Computed values

Zr2VSi (#139) | r2SCAN meta-GGA | conventional cell volume (16 atoms) 324.0 Å³ | volume per atom 20.25 Å³
Hf3ZrC2N2 (#160) | DFT (PBEsol) | unit cell volume (hexagonal axes) 286.9 Å³ | number of formula units Z 3 | volume per atom 11.95 Å³
Ba3Y (P4/mmm) | PET-MAD-S 1.6 (machine-learned potential) | unit cell volume (Z = 1) 206.5 Å³
FeCo4Pt6Cu (#25) | HSE06 hybrid DFT (remark: doubtful: the cell isn't fully relaxed) | unit-cell volume (Z = 1) 168.9 Å³ | volume per atom 14.07 Å³